Computed values

HSE12 run on Pt₆Ca₂Si₃ (P31m), As replacing Si (AsSi), on 1 of 9 sublattice sites finished: density of states within about 0.4 eV of the Fermi level = 0.271 states/eV per atom
r2SCAN+D3(BJ)+SOC run on PtZr₂HfTe₈ (P3m1) finished: density of states within about 0.4 eV of the Fermi level = 0.270 states/eV per atom